Computed values

With PBEsol+DMFT, we obtain for CuGaW2O6 (R3) an electronic heat capacity coefficient γ of 13.30 mJ/(mol K²).
Calculations on tetragonal Pd12Mn3Mo (P4/mmm, no. 123) with r2SCAN yield an energy above hull of 8 meV/atom, a cohesive energy of 4.32 eV/atom, a states at Fermi level of 0.62 per eV per atom, an unenhanced Sommerfeld coefficient of 23.2 mJ/(mol K²) and a density of 10.74 g/cm³.
As measured, Ca (Fm-3m) has a linear thermal expansion coefficient of 22.14 10⁻⁶/K (α, 273 to 293 K), a Grüneisen parameter of 1.1 (298 K, approximate), a heat capacity of 26.27 J/(mol K) (298 K) and a standard entropy of 9.9 cal/(mol K) (α, 298 K). With LDA, we obtain for fcc Ca a mean linear thermal expansion coefficient at 300 K of 19.41 10⁻⁶/K, a mean Grüneisen parameter at 300 K of 1.019, a heat capacity at constant pressure at 300 K of 25.52 J/(mol K) and an entropy at 298.15 K of 41.52 J/(mol K).
With PBEsol+DMFT, we obtain for orthorhombic Al4Ru6MoCr (Amm2, no. 38) an electronic heat capacity coefficient γ of 52.82 mJ/(mol K²).
With r2SCAN, we obtain for Zr4TiZn3 (P4/mmm) an energy above hull of 15 meV/atom, a cohesive energy of 4.21 eV/atom, a states at Fermi level of 0.65 per eV per atom, an unenhanced Sommerfeld coefficient of 12.24 mJ/(mol K²) and a density of 6.65 g/cm³.
With r2SCAN+rVV10, we obtain for Y2BiSb (I41/amd) an energy above hull of 2 meV/atom, a cohesive energy of 4.78 eV/atom, a states at Fermi level of 0.11 per eV per atom, an unenhanced Sommerfeld coefficient of 1.04 mJ/(mol K²), a density of 6.96 g/cm³ and a formation energy with spin-orbit coupling of -1.263 eV/atom.
With r2SCAN, we obtain for monoclinic AuTeO4 (P21/c, no. 14) an energy above hull of 72 meV/atom, a cohesive energy of 3.43 eV/atom, a states at Fermi level of 0.06 per eV per atom, an unenhanced Sommerfeld coefficient of 0.84 mJ/(mol K²), a density of 8.87 g/cm³ and a formation energy with spin-orbit coupling of -0.579 eV/atom.
Calculations on ZrPt6Zn (P4/mmm) with r2SCAN yield an energy above hull of 0.0 meV/atom, a cohesive energy of 5.94 eV/atom, a states at Fermi level of 0.66 per eV per atom, an unenhanced Sommerfeld coefficient of 12.48 mJ/(mol K²), a density of 17.76 g/cm³ and a formation energy with spin-orbit coupling of -0.750 eV/atom.
With r2SCAN, we obtain for tetragonal CuCoSc2 (P4/mmm, no. 123) an energy above hull of 0.0 meV/atom, a cohesive energy of 4.46 eV/atom, a states at Fermi level of 0.52 per eV per atom, an unenhanced Sommerfeld coefficient of 4.88 mJ/(mol K²) and a density of 5.41 g/cm³.
Calculations on Mg4ZnIn5 (P4/mmm) with r2SCAN yield an energy above hull of 49 meV/atom, a cohesive energy of 2.11 eV/atom, a states at Fermi level of 0.37 per eV per atom, an unenhanced Sommerfeld coefficient of 8.7 mJ/(mol K²) and a density of 5.52 g/cm³.
With r2SCAN+U, we obtain for monoclinic VNiO4 (C2/m, no. 12) a vibrational entropy (50 K) of 4.2 J/(mol K), a vibrational entropy (100 K) of 19.8 J/(mol K), a vibrational entropy (200 K) of 62.4 J/(mol K), a vibrational entropy (298 K) of 100.8 J/(mol K), a vibrational entropy (600 K) of 187.8 J/(mol K) and a vibrational entropy (1000 K) of 259.8 J/(mol K).
Calculations on cubic Co6Mg2C (Fm-3m, no. 225) with r2SCAN yield an energy above hull of 160 meV/atom, a cohesive energy of 4.22 eV/atom, a states at Fermi level of 0.57 per eV per atom, an unenhanced Sommerfeld coefficient of 12.15 mJ/(mol K²) and a density of 6.79 g/cm³.
With r2SCAN, we obtain for Sc6MgHf (P4/mmm) an energy above hull of 75 meV/atom, a cohesive energy of 3.97 eV/atom, a states at Fermi level of 1.01 per eV per atom, an unenhanced Sommerfeld coefficient of 19.12 mJ/(mol K²), a density of 4.05 g/cm³ and a formation energy with spin-orbit coupling of 0.062 eV/atom.
With PBEsol+DMFT, we obtain for hexagonal Ni2La2SiP (P-6m2, no. 187) an electronic heat capacity coefficient γ of 9.858 mJ/(mol K²).
With r2SCAN, we obtain for monoclinic Al9Co3La2 (C2/c, no. 15) an energy above hull of 70 meV/atom, a cohesive energy of 4.32 eV/atom, a states at Fermi level of 0.50 per eV per atom, an unenhanced Sommerfeld coefficient of 16.5 mJ/(mol K²) and a density of 4.98 g/cm³.
With r2SCAN, we obtain for Hf2S3 (R-3) an energy above hull of 43 meV/atom, a cohesive energy of 6.04 eV/atom, a states at Fermi level of 0.34 per eV per atom, an unenhanced Sommerfeld coefficient of 3.95 mJ/(mol K²), a density of 7.42 g/cm³ and a formation energy with spin-orbit coupling of -1.718 eV/atom.